With r²SCAN, we obtain for Pd$_{2}$Ta$_{4}$N in Fd-3m a reflectance (450 nm) of 49 %, a reflectance (550 nm) of 55 %, a reflectance (633 nm) of 53 % and a reflectance (650 nm) of 53 %. With r²SCAN, we obtain for ZnAu$_{6}$ in R-3m a reflectance (450 nm) of 42 %, a reflectance (550 nm) of 83 %, a reflectance (633 nm) of 93 % and a reflectance (650 nm) of 94 %. With r²SCAN, we obtain for PbZnCa in P6$_{3}$/mmc a reflectance (450 nm) of 48 %, a reflectance (550 nm) of 64 %, a reflectance (633 nm) of 65 % and a reflectance (650 nm) of 64 %. With r²SCAN, we obtain for LaMg3Co in P21/m a reflectance (450 nm) of 61 %, a reflectance (550 nm) of 62 %, a reflectance (633 nm) of 63 % and a reflectance (650 nm) of 63 %. Calculations on ReMgBa$_{2}$O$_{6}$ in Fm-3m with r²SCAN yield a reflectance (450 nm) of 19 %, a reflectance (550 nm) of 15 %, a reflectance (633 nm) of 13 % and a reflectance (650 nm) of 13 %. Calculations on In$_{2}$AuPt in P-3m1 with r²SCAN yield a reflectance (450 nm) of 50 %, a reflectance (550 nm) of 60 %, a reflectance (633 nm) of 64 % and a reflectance (650 nm) of 65 %. Calculations on Ga$_{2}$Mn$_{2}$Si in P-3m1 with r²SCAN yield a reflectance (450 nm) of 49 %, a reflectance (550 nm) of 48 %, a reflectance (633 nm) of 51 % and a reflectance (650 nm) of 51 %. Calculations on Mg2Rh3Te in P-3m1 with r²SCAN yield a reflectance (450 nm) of 47 %, a reflectance (550 nm) of 52 %, a reflectance (633 nm) of 51 % and a reflectance (650 nm) of 51 %. With r²SCAN, we obtain for Hf4In5Al in P4/m a reflectance (450 nm) of 52 %, a reflectance (550 nm) of 50 %, a reflectance (633 nm) of 52 % and a reflectance (650 nm) of 52 %. With r²SCAN, we obtain for PdAu6Al in Amm2 a reflectance (450 nm) of 51 %, a reflectance (550 nm) of 59 %, a reflectance (633 nm) of 71 % and a reflectance (650 nm) of 73 %. Calculations on InAu$_{2}$Ca$_{3}$ in P4/mmm with r²SCAN yield a reflectance (450 nm) of 44 %, a reflectance (550 nm) of 50 %, a reflectance (633 nm) of 66 % and a reflectance (650 nm) of 70 %. With r²SCAN, we obtain for Pt$_{7}$TiGe$_{2}$ in I4/mmm a reflectance (450 nm) of 56 %, a reflectance (550 nm) of 62 %, a reflectance (633 nm) of 60 % and a reflectance (650 nm) of 61 %. With r²SCAN, we obtain for AlNiSi in Pnma a reflectance (450 nm) of 43 %, a reflectance (550 nm) of 30 %, a reflectance (633 nm) of 30 % and a reflectance (650 nm) of 36 %. Calculations on Y$_{8}$C$_{3}$Se$_{4}$S in R-3m with r²SCAN yield a reflectance (450 nm) of 26 %, a reflectance (550 nm) of 30 %, a reflectance (633 nm) of 30 % and a reflectance (650 nm) of 29 %. Calculations on PtMnHf$_{2}$ in P4/mmm with r²SCAN yield a reflectance (450 nm) of 53 %, a reflectance (550 nm) of 53 %, a reflectance (633 nm) of 51 % and a reflectance (650 nm) of 50 %. Calculations on GaAu$_{5}$Mg$_{2}$ in Pbam with r²SCAN yield a reflectance (450 nm) of 75 %, a reflectance (550 nm) of 78 %, a reflectance (633 nm) of 78 % and a reflectance (650 nm) of 79 %. With r²SCAN, we obtain for Au$_{4}$Ta in I4/mmm a reflectance (450 nm) of 41 %, a reflectance (550 nm) of 59 %, a reflectance (633 nm) of 68 % and a reflectance (650 nm) of 70 %. Calculations on Ir$_{2}$TaTiCa in I-4m2 with r²SCAN yield a reflectance (450 nm) of 42 %, a reflectance (550 nm) of 42 %, a reflectance (633 nm) of 41 % and a reflectance (650 nm) of 42 %. With r²SCAN, we obtain for Cu$_{3}$Pd$_{4}$Y in P4/mmm a reflectance (450 nm) of 55 %, a reflectance (550 nm) of 57 %, a reflectance (633 nm) of 57 % and a reflectance (650 nm) of 56 %. With r²SCAN, we obtain for AgMnSrP in P4/nmm a reflectance (450 nm) of 35 %, a reflectance (550 nm) of 33 %, a reflectance (633 nm) of 34 % and a reflectance (650 nm) of 35 %. Calculations on Cu$_{5}$Ge in C2/m with r²SCAN yield a reflectance (450 nm) of 59 %, a reflectance (550 nm) of 61 %, a reflectance (633 nm) of 69 % and a reflectance (650 nm) of 72 %. Calculations on La$_{3}$Sr$_{2}$Si$_{7}$ in P-62m with r²SCAN yield a reflectance (450 nm) of 45 %, a reflectance (550 nm) of 51 %, a reflectance (633 nm) of 50 % and a reflectance (650 nm) of 48 %. With r²SCAN, we obtain for ZnNb$_{4}$ in C2/m a reflectance (450 nm) of 56 %, a reflectance (550 nm) of 62 %, a reflectance (633 nm) of 65 % and a reflectance (650 nm) of 65 %. With r²SCAN, we obtain for Al$_{12}$CuY$_{4}$ in Im-3m a reflectance (450 nm) of 64 %, a reflectance (550 nm) of 59 %, a reflectance (633 nm) of 61 % and a reflectance (650 nm) of 61 %. Calculations on Ga$_{2}$Au$_{3}$Ca in P6$_{3}$/mmc with r²SCAN yield a reflectance (450 nm) of 66 %, a reflectance (550 nm) of 69 %, a reflectance (633 nm) of 68 % and a reflectance (650 nm) of 67 %. With r²SCAN, we obtain for Pd$_{6}$HfSb in P4/mmm a reflectance (450 nm) of 60 %, a reflectance (550 nm) of 56 %, a reflectance (633 nm) of 54 % and a reflectance (650 nm) of 55 %. With r²SCAN, we obtain for PdIrSc$_{2}$ in Fm-3m a reflectance (450 nm) of 31 %, a reflectance (550 nm) of 52 %, a reflectance (633 nm) of 65 % and a reflectance (650 nm) of 67 %. Calculations on PdNb$_{3}$ in Cmmm with r²SCAN yield a reflectance (450 nm) of 57 %, a reflectance (550 nm) of 64 %, a reflectance (633 nm) of 69 % and a reflectance (650 nm) of 68 %. With r²SCAN, we obtain for Ga$_{2}$WTi$_{2}$ in P4/mbm a reflectance (450 nm) of 48 %, a reflectance (550 nm) of 48 %, a reflectance (633 nm) of 47 % and a reflectance (650 nm) of 48 %. Calculations on ScMgPt4Ga2 in P4/mmm with r²SCAN yield a reflectance (450 nm) of 49 %, a reflectance (550 nm) of 57 %, a reflectance (633 nm) of 60 % and a reflectance (650 nm) of 61 %. With r²SCAN, we obtain for Sc5Ir4Ga in P4/mmm a reflectance (450 nm) of 39 %, a reflectance (550 nm) of 51 %, a reflectance (633 nm) of 61 % and a reflectance (650 nm) of 63 %. Calculations on Pd$_{2}$Sr$_{3}$Sb$_{4}$ in C2/m with r2SCAN+rVV10 yield a reflectance (450 nm) of 42 %, a reflectance (550 nm) of 41 %, a reflectance (633 nm) of 46 % and a reflectance (650 nm) of 47 %.